Simulation summary

compound	space group	method	result
Al$_2$Cu$_2$Te$_3$Se	C2, no. 5	r2SCAN+rVV10 with HSE06 band edges	p type limit above valence band -0.21 eV; n type limit below conduction band 1.20 eV
CdTlRbCl$_6$	P312, no. 149	r2SCAN+rVV10	mean electron mass 1.20 m_e
RuCaO$_4$	P$\bar{1}$, no. 2	r2SCAN	elastic constant (C11) 153 GPa; elastic constant (C12) 67.6 GPa; elastic constant (C13) 58.2 GPa; elastic constant (C22) 145 GPa; elastic constant (C23) 48.9 GPa; elastic constant (C33) 138 GPa
KAsHf$_2$O$_6$	Amm2, no. 38	PBEsol	mean electron mass 1.15 m_e